Calculated properties

CoAg in P-6m2 by GGA-PBE (remark: another spin order may be lower) => net moment per formula unit 1.75 μB
MgIO4(IO3) in C2 by r2SCAN meta-GGA => net magnetic moment 0.00 μB/formula unit
NpCl4F in I4/m by r2SCAN+rVV10 => total magnetic moment 0.00 μB/formula unit
Co3Pb2S2 in R-3m by GGA-PBEsol (remark: another spin order may be lower) => total magnetic moment per formula unit 0.94 μB
MgZn4O5 in I-4 by HSE06 hybrid DFT => magnetic moment 0.00 μB/formula unit
Mn2Co3Al in Cmmm by HSE06 hybrid DFT => total magnetic moment 10.35 μB per formula unit
Fe5Ir in C2/m by vdW-DF-C09 (remark: another spin order may be lower) => total magnetic moment 13.39 μB/formula unit
Sr2(O2)F2 in C2/m by HSE06 hybrid DFT => total magnetic moment 0.00 μB/formula unit
LaAl4Si3 in P-3 by r2SCAN meta-GGA => magnetic moment 0.00 μB/formula unit
CdAl in P-3m1 by r2SCAN+rVV10 => magnetic moment 0.00 μB per formula unit
MnInPuCl6 in P-31c by r2SCAN+U+rVV10 => net moment 0.00 μB/formula unit
Tl2Cu3(SeO3)6 in P-1 by r2SCAN meta-GGA => magnetic moment 0.00 μB/formula unit